Computed values

Formula & Space group & Functional & Result \\
\hline
Ta3AsP6O24 & R3 & DFT-r2SCAN & refractive indices for light polarised (across c) 1.810; refractive indices for light polarised (along c) 1.783 \\
TlSnIF$_{2}$ & P2$_{1}$/m, no. 11 & r²SCAN+rVV10 shifted to the HSE06 gap & refractive index at 589 nm (along b) 2.22; refractive index at 589 nm (at 42° from c) 2.30; refractive index at 589 nm (at 30° from a) 2.47 \\